Simulation summary

compound	space group	theory	remark	result
PtRhSb	Pnma	r2SCAN+rVV10	with spin-orbit coupling	energy relative to competing phases 67 meV/atom
BiNb2O6F	Imma	r2SCAN+rVV10	with spin-orbit coupling	energy relative to competing phases 101 meV/atom
NbKTe2	P63/mmc	r2SCAN+rVV10	with spin-orbit coupling	energy relative to competing phases 31 meV/atom
Al2NiGeO6	R3	r2SCAN+U	-	energy relative to competing phases 52 meV/atom
Bi4Nb5	I4/m	r²SCAN	with spin-orbit coupling	energy relative to competing phases 42 meV/atom
AlMgGeN3	P21	r²SCAN	-	energy relative to competing phases 9 meV/atom; atomization energy per atom 4.95 eV per atom
CoPbGeO4	P63	r2SCAN+U	with spin-orbit coupling	energy relative to competing phases 32 meV/atom